half-Heusler zirconium nickel tin, Sn-site N, in the growth regime where the defect forms most readily by r2SCAN with HSE06 band edges (remark: further charges may be stable) -> formation energy with Fermi level in mid gap 5.64 eV
cadmium zinc selenide CdZnSe₂ in Pmn2₁, Cd-site In, in the growth regime where the defect forms most readily by r2SCAN+rVV10 with HSE06 band edges -> formation energy with Fermi level in mid gap -0.20 eV
hexagonal chromium disilicide, vacant Cr site, in the growth regime where the defect forms most readily by r2SCAN with HSE06 band edges -> formation energy with Fermi level in mid gap 2.15 eV
scandium(III) telluride (Sc₂Te₃) in Fddd, H interstitial, in the growth regime where the defect forms most readily by r2SCAN+rVV10 with HSE06 band edges -> formation energy with Fermi level in mid gap 1.77 eV
Mg6SnO8 in Fm-3m, interstitial Mg, in the growth that favours it most by r2SCAN with HSE06 band edges (remark: further charges may be stable; The perfect crystal gains by a distortion that a defect or a carrier set off in another calculation, so it is probably unstable at 0 K, and these numbers are for the undistorted form) -> formation energy with Fermi level in mid gap -0.98 eV
c-zirconium(IV) nitride, Zr-site Sm, reservoirs: phases into which the host would decompose by r2SCAN with HSE06 band edges -> formation energy with Fermi level in mid gap 1.94 eV
rhombohedral aluminum carbide, Al-site Be, growth environment most conducive to this defect, lattice site 6c (0, 0, 0.29) by r2SCAN with HSE06 band edges -> formation energy with Fermi level in mid gap 1.02 eV
silver bismuth indium sulfide AgBi₂InS₅ in Cmc2₁, vacant Bi site, 4a site at x = 0, y = 0.35, z = 0.28, growth conditions giving the lowest defect formation energy by r2SCAN with HSE06 band edges (remark: further charges may be stable) -> formation energy with Fermi level in mid gap 0.52 eV